MgSnGe2O6 [C2/c] / r2SCAN / energy above hull (E_hull) 109 meV/atom / atomisation energy per atom 4.88 eV/atom / density 4.46 g/cc / heat of formation with spin-orbit effects included -1.897 eV/atom
AlGeI [Cmcm] / r²SCAN+rVV10 / energy above hull (E_hull) 24 meV/atom / atomisation energy per atom 3.39 eV/atom / density 4.15 g/cc / heat of formation with spin-orbit effects included -0.295 eV/atom
BiCdS2Cl [Pnma] / r2SCAN / energy above hull (E_hull) 0.0 meV/atom / atomisation energy per atom 2.92 eV/atom / density 5.78 g/cc / heat of formation with spin-orbit effects included -0.747 eV/atom
Ba2Cu2P2Te2O13 [C2/c] / r²SCAN+U / energy above hull (E_hull) 0.0 meV/atom / density 5.23 g/cc / heat of formation with spin-orbit effects included -2.131 eV/atom
Ho3AuO6 [P-1] / r2SCAN (remark: 4f levels left out) / energy above hull (E_hull) 0.0 meV/atom / density 9.85 g/cc / heat of formation with spin-orbit effects included -3.054 eV/atom
LiPaBr6 [C2] / r²SCAN+rVV10 / energy above hull (E_hull) 0.0 meV/atom / atomisation energy per atom 3.80 eV/atom / density 4.74 g/cc / heat of formation with spin-orbit effects included -1.634 eV/atom
C2H8FN4O4P [Cc] / r²SCAN+rVV10 / energy above hull (E_hull) 28 meV/atom / atomisation energy per atom 4.44 eV/atom / density 1.87 g/cc
Cd2Sn3O8 [C2/m] / r2SCAN / energy above hull (E_hull) 41 meV/atom / atomisation energy per atom 4.32 eV/atom / density 6.67 g/cc / heat of formation with spin-orbit effects included -1.649 eV/atom
Ba3CdPtO6 [R-3c] / r2SCAN / energy above hull (E_hull) 0.0 meV/atom / atomisation energy per atom 4.87 eV/atom / density 7.63 g/cc / heat of formation with spin-orbit effects included -2.157 eV/atom
CaTi4(PO4)6 [R-3] / r2SCAN / energy above hull (E_hull) 0.0 meV/atom / atomisation energy per atom 5.97 eV/atom / density 2.96 g/cc
KSrCrCl6 [P-31c] / r²SCAN+U+rVV10 / energy above hull (E_hull) 56 meV/atom / density 2.53 g/cc
EuYCuSeS2 [Cmcm] / r2SCAN / energy above hull (E_hull) 18 meV/atom / atomisation energy per atom 4.97 eV/atom / density 5.48 g/cc